DFT results

| compound | space group | method | energy above hull [meV/atom] | cohesive energy [eV/atom] | states at Fermi level [per eV per atom] | unenhanced Sommerfeld coefficient [mJ/(mol K²)] | density [g/cm³] | formation energy with spin-orbit coupling [eV/atom] |
|---|---|---|---|---|---|---|---|---|
| orthorhombic Sn6Ni6Sr | Immm, orthorhombic | r2SCAN meta-GGA | 128 | 3.98 | 0.59 | 18.1 | 8.68 | -0.185 |